Crystal	Symmetry	System	Functional	Remark	Result
Te₈Ti₅(11-1) surface	C2/m	-	DFT-r2SCAN	-	surface energy 0.27 J/m2
Au₄Ba₅In	P4/mmm	-	DFT-r2SCAN	-	nearest neighbours (Ba–Au) 3.46 Å; nearest neighbours (Ba–In) 3.67 Å
Cu₁₄NiRh	Amm2	-	DFT-r2SCAN	-	states at the Fermi level per eV per atom of its element (Ni 3d) 1.29; states at the Fermi level per eV per atom of its element (Rh 4d) 1.17; states at the Fermi level per eV per atom of its element (Cu 3d) 0.13
IrTe₂	C2	-	r2SCAN+rVV10	-	mean interband ε2 from 800 to 2500 nm 25
Lu2Si2O7	C2/m	at 1.5 GPa	r2SCAN+D3(BJ)-ATM	-	hole mass (harmonic mean over directions) 2.691 m_e
Sr4Pt	Cmce	-	r2SCAN+rVV10	-	colour CIELAB (L*) 83; colour CIELAB (a*) -3; colour CIELAB (b*) 9; colour CIELAB (C*) 9
CuSi2O5	Pnma	-	r2SCAN+U+rVV10	the magnetic order is undecided	net moment 0.12 μB/atom
glassy Nb-doped HfO₂ (10 cation % Nb)	-	-	r2SCAN+rVV10	a learned potential made the glass	density 9.15 g/cm³
CoNiO₆Te	P4₂nm	-	r2SCAN+U	-	bulk over shear modulus 1.95; longitudinal sound speed 7.25 km/s; transverse sound speed 4.00 km/s; mean sound speed 4.46 km/s; Debye temperature 616 K; minimum lattice thermal conductivity 1.8 W/(m K)
Pt₂V	Cmcm	-	DFT-r2SCAN	-	largest spin moment within a sphere 0.91 μB
BCa₂ClN₂	Pnma	p-type transport	HSE06 + SOC	-	highest power factor over relaxation time (300 K) 16 ×10¹⁰ W/(m K² s); highest power factor over relaxation time (600 K) 19 ×10¹⁰ W/(m K² s); highest power factor over relaxation time (900 K) 20 ×10¹⁰ W/(m K² s)
tetragonal MgF₂(100) deposited on cubic RuSi(100)	-	-	r2SCAN+rVV10	-	work of separation 0.54 J/m²; shortest distance across 2.26 Å; interface dipole 0.14 eV